Computed values

optB88-vdW predicts that CuBiO2 (#99) has a unit cell volume (4 atoms) of 58.23 Å³ and a volume per atom of 14.56 Å³.
PET-OMat-S (machine-learned potential) gives Co3NiSi8 (#166) a unit cell volume (hexagonal axes, Z = 3) of 463.3 Å³.
r2SCAN+rVV10 gives CaHf2SnS6 (C2/m) a unit cell volume (20 atoms) of 490.4 Å³.
r²SCAN predicts that Li2CoGa4 (P4/mmm) has a volume of the conventional unit cell (7 atoms) of 104.0 Å³ and a volume per atom of 14.86 Å³.
r2SCAN+U gives ZnSc2CrO6 (#15) a volume of the unit cell of 507.2 Å³ and a number of atoms in the cell of 40.
r²SCAN predicts that Nb4Pb2C3 (#164) has a cell volume V (9 atoms) of 148.5 Å³.
PET-OMat-S (machine-learned potential) predicts that La2ScCu (#99) has a conventional cell volume (Z = 1) of 106.7 Å³ and a volume per atom of 26.68 Å³.
vdW-DF predicts that Mo3ReS8 (Imm2) has a unit-cell volume of 477.6 Å³, a number of atoms in the cell of 24 and a volume per atom of 19.90 Å³.
r2SCAN+rVV10 gives Na2Sn3O7 (#12) a cell volume of 335.0 Å³ and a number of atoms in the cell of 24.
r²SCAN predicts that Cu2FeGeSe4 (#31) (remark: not the ground state) has a unit cell volume of 347.4 Å³, a number of formula units Z of 2 and a volume per atom of 21.71 Å³.
PET-OMat-S (machine-learned potential) gives Ta3ZrW2 (#123) a unit-cell volume of 109.5 Å³ and a number of atoms in the cell of 6.
PBEsol+D3 gives Li12SbAs3 (Pm-3m) a unit-cell volume of 229.1 Å³ and a number of formula units Z of 1.
LDA gives Bi5SnS5 (#12) a unit-cell volume of 589.2 Å³ and a number of atoms in the cell of 22.
rev-vdW-DF2 predicts that CoNiGe2Si2 (#166) has a unit cell volume (hexagonal axes) of 253.3 Å³ and a number of atoms in the cell of 18.
HSE06 gives HfFe2Al (Immm) (remark: doubtful: the cell isn't fully relaxed) a cell volume V of 109.3 Å³ and a number of atoms in the cell of 8.
r2SCAN+rVV10 gives AgHg2GaSe4 (I-42m) a cell volume (Z = 2) of 426.9 Å³ and a volume per atom of 26.68 Å³.
r2SCAN+rVV10 gives CsRb4Cl5 (#12) a unit-cell volume of 1603 Å³, a number of formula units Z of 4 and a volume per atom of 40.08 Å³.
r²SCAN gives CaPN (#11) a volume of the conventional unit cell of 99.68 Å³ and a number of formula units Z of 2.
GGA-PBE gives Pd2BiSn (#187) a volume of the conventional unit cell of 87.99 Å³ and a number of formula units Z of 1.
r²SCAN predicts that Sr2VN3 (#15) has a volume of the unit cell of 770.4 Å³ and a number of atoms in the cell of 48.
MACE-MPA-0 (machine-learned potential) gives VZr (#221) a cell volume (2 atoms) of 37.02 Å³ and a volume per atom of 18.51 Å³.
PET-OMat-S (machine-learned potential) gives CuInV2O6 (P4/mmm) a unit cell volume (10 atoms) of 112.7 Å³.
SevenNet-0 (machine-learned potential) gives Cu2SnSeTe2 (#36) a unit cell volume of 666.6 Å³, a number of formula units Z of 4 and a volume per atom of 27.78 Å³.
r²SCAN predicts that SnGeSeTe (P4/mmm) has a unit cell volume of 110.0 Å³ and a number of formula units Z of 1.